Compound  Symmetry  Method  Remark  Result
In2NbO8Ta  C2, no. 5  r2SCAN  -  unit cell volume 584.2 Å³; number of formula units Z 4; volume per atom 12.17 Å³
Ge2Si2Ti5W  Cmmm, no. 65  PBEsol  -  unit cell volume 299.3 Å³; number of formula units Z 2; volume per atom 14.96 Å³
Ca2CuNRh  P4/mmm, no. 123  PET-OMat-S (machine-learned potential)  -  unit cell volume (Z = 1) 94.03 Å³; volume per atom 18.81 Å³
MnSe2Te2Zn3  Cmm2, no. 35  r2SCAN  not the ground state  unit cell volume (Z = 2) 417.4 Å³